Calculated properties

Crystal; Space group; Case; experimental value; Method; Result
CsBaCo2O5; Cm; -; -; r2SCAN+U; "maximum local magnetic moment 2.84 Bohr magnetons; μ0M 0.00 T; energy of the lowest non-ferromagnetic order relative to the ferromagnetic state -268 meV per magnetic atom"
NaCl-type strontia; -; under biaxial strain of +2.25% in the (001) plane, other dimensions fixed; unstrained SrO (Fm-3m): electron mass = 0.77 m_e (polaron, Hall mobility); DFT-LDA; CBM effective mass 0.50 mₑ
maleevite (BaSi2B2O8); -; -; refractive index = 1.656 (at 589 nm, middle principal value); r2SCAN, of the electrons alone, at long wavelengths; "refractive index 1.656; birefringence Δn 0.011"
Mg4Ni3O8; I4/mmm; -; -; r2SCAN+U; formation energy per atom -2.15 eV/atom
CsVO(OH)2; Cmcm; -; -; r2SCAN+U+rVV10; "mass density 4.47 g/cm^3; energy relative to competing phases 81 meV per atom"
TiMo3S4Se4; Pm; -; -; PBE+D3(BJ); "mass density 5.768 g/cm^3; ⟨dNN⟩ 2.442 Å; a 5.641 Å; unit-cell edge length b 3.239 Å; lattice parameter c 12.29 Å; conventional unit cell angle β 91.20 deg"
rubidium lithium nickel hydride Rb2LiNiH6; P-3m1; -; -; r2SCAN meta-GGA; atomic volume 14.2 Å³/atom
zinc-blende ZnSe; F-43m; +2% uniaxial strain along [111], other dimensions held; -; Stillinger-Weber (force field); "strain energy 3.019 meV per atom; uniaxial stress σ (positive in tension) 2.167 GPa"
TlCdAsTe3; P3m1; -; -; r2SCAN meta-GGA; magnetic moment 0.00 μB per atom
Ca2Zn2SiN4; C2/m; -; -; r2SCAN meta-GGA; "mass density 4.34 g/cm^3; energy relative to competing phases 188 meV per atom; cohesive energy Ec 4.19 eV/atom"
Pd3Pb2Se2; R-3m; -; Pd3Pb2Se2 (phase not stated): density = 10.131 g/cm³ (calculated from X-ray cell); DFT (PBEsol); "mass density 10.12 g/cm^3; D(EF) 0.48 per eV per atom"
WGeSi; P4/nmm; -; -; PET-OMat-S (machine-learned potential); atomic volume 14.6 Å³/atom